DFT results

* orthorhombic La5Ni2In4 [Pbam, #55]: DFT-r2SCAN electrons per atom (filled shells, In 5s) 1.2, band centre from the Fermi level (filled shells, In 5s) -5.49 eV, electrons per atom (filled shells, In 5p) 2.0, band centre from the Fermi level (filled shells, In 5p) -1.66 eV
* monoclinic MgNiP2O7 [P21/c, #14]: r2SCAN+U energy above hull 1 meV/atom, density 3.59 g/cm³
* monoclinic C4H14F6N2O6P2U2 [P21/c, #14]: r2SCAN+rVV10 electron density of states mass 17 m_e, effective density of conduction states at 300 K 1.7e+21 per cm³, distance to the next conduction band of its spin 0.00 eV, distance to the conduction bottom of the other spin 1.02 eV, hole mass 29 m_e, hole density of states mass 9.9 m_e
* AgCmSe2 [P-421m]: r2SCAN+rVV10 energy of formation -1.3 eV/atom
* monoclinic Ba2V3O9 [P21, #4]: PBEsol+U strongest infrared line 691 cm-1, strongest infrared line's intensity 1356 km/mol, total infrared intensity 11502 km/mol, highest polar longitudinal frequency 953 cm-1
* tetragonal CrPt6Bi [P4/mmm, #123]: optB88-vdW density of states within about 0.2 eV of the Fermi level 1.091 states/eV per atom, spin polarisation near the Fermi level 52.31 %, largest spin moment on one atom 3.085 μB
* IrPS [Pmn21]: PET-OMat-S+D3(BJ) (machine-learned potential) lowest optical phonon at the zone centre (negative if imaginary) 132.7 cm⁻¹, mean lattice thermal conductivity at 300 K 73.21 W/(m K), mean lattice thermal conductivity at 300 K with a single isotope of each element 75.23 W/(m K)
* P63/mmc Zr2N2S(0001) covered by Fd-3m Ge(111): r2SCAN+rVV10 with HSE06 band edges valence offset (film less substrate) 1.19 eV, conduction offset (film less substrate) 0.43 eV
* tetragonal Cs2CaMgBi2 [P-4m2, #115]: r2SCAN+rVV10 shifted to the HSE06 gap refractive index at long wavelengths 2.79, electronic permittivity 7.76, refractive index at 589 nm 3.48, birefringence at long wavelengths 0.065, birefringence at 589 nm 0.181, onset of direct absorption at 1 per μm 1.40 eV
* La4ScTe5 [R-3m]: r2SCAN+rVV10 shear modulus 25.4 GPa, Young's modulus 66.9 GPa, Poisson ratio 0.32, density 6.45 g/cm³, hydrostatic bulk modulus 61.9 GPa, universal anisotropy index 5.5
* monoclinic C4H6S4 [P21/c, #14]: r2SCAN+rVV10 energy of formation 0.0 eV/atom
* orthorhombic CuPtSbSe3 [P212121, #19]: DFT-r2SCAN energy above hull 20 meV/atom, cohesive energy 3.62 eV/atom, density 7.64 g/cm³, formation energy with spin-orbit coupling -0.324 eV/atom
* hexagonal Ba3Te2O9 [P63/mmc, #194], H interstitial: DFT-HSE06 transition level above valence band (+1/-1) 3.21 eV, transition level below conduction band (+1/-1) 1.29 eV
* monoclinic SrMnSi2O6 [C2/c, #15]: r2SCAN+U highest phonon frequency 1137 cm-1, highest longitudinal phonon frequency at gamma 1112 cm-1, mean phonon frequency 444 cm-1, Debye temperature of the mean phonon frequency 851 K, widest phonon gap 149 cm-1, zero point energy 82.5 meV/atom
* monoclinic Ni4IrCu [C2/m, #12], 193Ir Mössbauer spectrum: DFT-r2SCAN isomer shift against Ir metal (Ir) 0.97 mm/s
* Y4IrAl [F-43m]: DFT-r2SCAN elastic constant (C11) 119 GPa, elastic constant (C12) 44.7 GPa, elastic constant (C44) 28.0 GPa